| Formula | Space group | Functional | Mean Bader basin volume (Na) [Å³] | Mean Bader basin volume (P) [Å³] | Mean Bader basin volume (O) [Å³] | Mean Bader basin volume (F) [Å³] |
|---|---|---|---|---|---|---|
| Na2PO3F | P212121 | r2SCAN | 8.6 | 2.9 | 17.8 | 14.4 |